Calculated properties

BaCa2Au3 (Cmmm, no. 65) was studied in r2SCAN, where its intraband plasma frequency equals 5.10 eV, its Fermi velocity v_F (rms) equals 6.57 ×10⁵ m/s, its product of electrical resistivity ρ and carrier mean free path λ equals 13.2 ×10⁻¹⁶ Ω m², its smallest intraband plasma frequency equals 4.84 eV, its largest principal plasma frequency equals 5.26 eV and its ρ × λ (best axis) equals 12.5 ×10⁻¹⁶ Ω m².

CoCrN2 (R3m) was studied in r2SCAN, where its ε″ (interband, 0.5 eV) equals 39, its ε″ (interband, 0.75 eV) equals 14, its ε″ (interband, 1 eV) equals 18, its ε″ (interband, 1.25 eV) equals 22, its ε″ (interband, 1.5 eV) equals 28 and its ε″ (interband, 2 eV) equals 18.

Ni5B3 (P-1) was studied in r2SCAN, where its net magnetic moment μ equals 0.0 Bohr magnetons per atom.

Within r2SCAN, Mg3IrIn3 (P63/mmc) is found to have a Mg-site V_zz of 2.34 ×10²¹ V/m², an EFG asymmetry parameter η at the Mg site of 0.31, a Mg quadrupolar coupling constant C_Q (absolute value) of 11.3 MHz, a maximum magnesium nuclear quadrupole resonance (NQR) frequency of 3.32 MHz, an In-site V_zz of -6.55 ×10²¹ V/m² and an EFG asymmetry parameter η at the In site of 0.48.

Within MACE-MPA-0 (machine-learned potential), Al3Ga4P6As (R3m, no. 160) is found to have a Voigt–Reuss–Hill shear modulus of 42.43 GPa, an E_Hill of 109.2 GPa, a single-crystal elastic constant C11 of 151.8 GPa, a single-crystal elastic constant C12 of 58.91 GPa, a single-crystal elastic constant C13 of 47.41 GPa and a single-crystal elastic constant C33 of 159.1 GPa.

ordered Cd0.75Hg0.25S0.5Se0.5 (R3m, no. 160) (under biaxial strain of +3% in the (10-10) plane) was studied in r2SCAN, where its min. optical phonon freq. at Γ (imag. as negative) equals 23.15 cm^-1.

I-42d CuInTe2(001) on F-43m GaSb(100), fit 2 was studied in r2SCAN+rVV10 (remark: not checked against measurements), where its barrier height for holes going from CuInTe2 to GaSb equals 0.12 eV and its barrier height for electrons going from GaSb to CuInTe2 equals 0.11 eV.

Rb2AuTaS4 (Fddd) was studied in r2SCAN with spin–orbit coupling, where its SOC-corrected r2SCAN band gap equals 2.10 eV.

Within HSE06, TaV2S6 (P-1, no. 2) is found to have a calculated electronic band gap of 0.0 eV.

Within r2SCAN shifted to the HSE06 gap, Cs2Mo3O9(SeO3) (P6_3, no. 173) is found to have a refractive index n (λ → ∞) of 2.08, an ε_∞ of 4.33, a 589 nm refractive index of 2.16, a birefringence in the long-wavelength limit of 0.050, a Δn at 589 nm of 0.064 and an Abbe number V_d of 19.

Within r2SCAN, ordered Ag3Ga0.5Al0.5 (R-3, no. 148) is found to have a partial DOS of Ag 4d states at E_F per eV and Ag atom of 0.041, a partial DOS of Ga 4s states at E_F per eV and Ga atom of 0.060, a partial DOS of Ga 4p states at E_F per eV and Ga atom of 0.48 and a partial DOS of Al 3p states at E_F per eV and Al atom of 0.45.

SrCa2CdO4 (R-3m) was studied in r2SCAN, where its K_0 equals 116 GPa.

Within r2SCAN+rVV10, a-Ti0.5Al0.3Hf0.2O1.85 (remark: a learned potential made the glass) is found to have a phonon heat capacity C_v(100 K) in the harmonic approximation of 0.179 kJ/(kg K), a phonon heat capacity C_v(150 K) in the harmonic approximation of 0.293 kJ/(kg K), a phonon heat capacity C_v(200 K) in the harmonic approximation of 0.389 kJ/(kg K), a phonon heat capacity C_v(250 K) in the harmonic approximation of 0.462 kJ/(kg K), a phonon heat capacity C_v(300 K) in the harmonic approximation of 0.518 kJ/(kg K) and a phonon heat capacity C_v(400 K) in the harmonic approximation of 0.592 kJ/(kg K).

Within r2SCAN+rVV10, Mg7Zn8AlOF31 (Cmm2, no. 35) is found to have an E_f of -3.2 eV/atom.

In experiments on Ge (diamond, Fd-3m), the defect level below the conduction band is 0.013 eV (for As, donor). Within HSE06, arsenic at a substitutional site in type-II clathrate Ge (8a position with (x, y, z) = (0.12, 0.12, 0.12)) (remark: further charges may be stable) is found to have a trap level E_t − E_v (+1/0) of 1.40 eV and a donor ionization energy (+1/0) of 0.02 eV.

Within r2SCAN+rVV10, SrCaMgSbAs (Cmc2_1, no. 36) is found to have a 4p orbital population per As atom (occupied states) of 5.0 and a centre of gravity of the occupied As 4p states with respect to the top of the valence band of -1.92 eV.

Within r2SCAN, TlBi(SeO4)2 (R-3) is found to have a formation energy relative to the convex hull of 17 meV atom⁻¹, an E_coh of 3.59 eV/atom, a calculated density of 5.84 g/cm^3 and an energy of formation including the spin-orbit interaction of -0.841 eV/atom.

Sc4BSb2 (I4/mmm) (-3% biaxial strain in the (100) plane) was studied in r2SCAN (remark: doubtful), where its energy difference ΔE with respect to the unstrained lattice equals 27.04 meV atom⁻¹.

Within r2SCAN, Rb3IrH6 (Fm-3m, no. 225) (at 3 GPa) is found to have an optical transition energy (median) of 8.036 eV.

ThCr2Si2-type SrPd2Sb2 was studied in r2SCAN, where its intraband plasma frequency equals 5.16 eV, its Fermi velocity v_F (rms) equals 8.28 ×10⁵ m/s, its product of electrical resistivity ρ and carrier mean free path λ equals 15.5 ×10⁻¹⁶ Ω m², its smallest intraband plasma frequency equals 4.61 eV, its largest principal plasma frequency equals 6.12 eV and its ρ × λ (best axis) equals 11.9 ×10⁻¹⁶ Ω m².

SrMgPt2Ga2 (P-3m1) was studied in r2SCAN, where its ε″ (interband, 0.5 eV) equals 19, its ε″ (interband, 0.75 eV) equals 18, its ε″ (interband, 1 eV) equals 21, its ε″ (interband, 1.25 eV) equals 10, its ε″ (interband, 1.5 eV) equals 11 and its ε″ (interband, 2 eV) equals 12.

Ca2CdSi (Fm-3m, no. 225) was studied in r2SCAN, where its density of states within about 0.2 eV of the Fermi energy equals 0.275 states/eV per atom, its mean carrier speed at the Fermi energy equals 4.634 10⁵ m/s, its direction-averaged Drude plasma frequency equals 2.624 eV and its orientationally averaged ρλ figure of merit equals 36.75 10⁻¹⁶ Ω m².

Cd4HgTe5 (I-4m2) was studied in r2SCAN, where its min. optical phonon freq. at Γ (imag. as negative) equals 21.66 cm^-1, its mean κ_lat (T = 300 K) equals 1.587 W m-1 K-1, its lattice thermal conductivity κ_⊥ (normal to c) at room temperature equals 1.772 W m-1 K-1 and its mean κ_lat of the monoisotopic crystal at room temperature equals 1.597 W m-1 K-1.

Sc2AgGa3 (Pmm2, no. 25) (at 8 GPa) was studied in r2SCAN, where its density of states within about 0.2 eV of the Fermi energy equals 0.494 states/eV per atom.

Ca2LaScS4 (P2/m, no. 10) was studied in r2SCAN, where its DOS at the Fermi level equals 0.43 per eV per atom.

Within PBEsol, SmCoSb2 (P4/nmm, no. 129) is found to have an electronic mean free path λ at room temperature weighted by contribution to the current of 6.8 nm and an unsigned degree of spin polarization of the electric current of 0.0 %.

Within r2SCAN with spin–orbit coupling, electrons in Ag3NbSe2S2 (Cmm2) is found to have a Seebeck coefficient α for a doping density of 1e+18/cm³ at 600 K of -707 μV K⁻¹, a Seebeck coefficient α for a doping density of 1e+19/cm³ at 600 K of -508 μV K⁻¹, a Seebeck coefficient α for a doping density of 1e+20/cm³ at 600 K of -311 μV K⁻¹ and a Seebeck coefficient α for a doping density of 1e+21/cm³ at 600 K of -122 μV K⁻¹.

Within r2SCAN, a neutral vacancy on the sulfur sublattice in wurtz-stannite Ag2CdGeS4 (Wyckoff 2a, (x, y, z) = (0, 0.68, 0.32), S-rich chemical potentials) is found to have a formation energy of the unrelaxed defect of 2.74 eV and a ΔM_net of 0.0 μ_B.

In12GaBi3 (P4/mmm) was studied in r2SCAN, where its average QTAIM charge of In equals 0.08 e, its average QTAIM charge of Ga equals -0.08 e and its average QTAIM charge of Bi equals -0.31 e.

Within PBEsol, Zn3WN4 (I-42m, no. 121) is found to have a min. optical phonon freq. at Γ (imag. as negative) of 140.6 cm^-1, a ⟨ε_∞⟩ of 7.157, a polarization-averaged long-wavelength refractive index of 2.675 and a Δn (n_e − n_o) of 0.021.

Within r2SCAN, HfTaO3N (P21/c) is found to have a calculated density of 10.53 g/cm^3, an energy above the lowest-energy combination of other phases of 3 meV atom⁻¹ and an E_coh of 7.59 eV/atom.

SrPdNi4 (P-6m2, no. 187) was studied in HSE12s (remark: doubtful: the run may have ended in a false, metastable or unconverged electronic or spin state), where its density of states within about 0.2 eV of the Fermi energy equals 0.413 states/eV per atom, its degree of spin polarisation around E_F equals -51.85 % and its largest on-site spin moment equals 1.571 μ_B.